DFT (r2SCAN) predicts that Nb2Fe3Mo (R-3m) has a cell volume V (hexagonal axes) of 245.1 Å³, a number of formula units Z of 3 and a volume per atom of 13.62 Å³.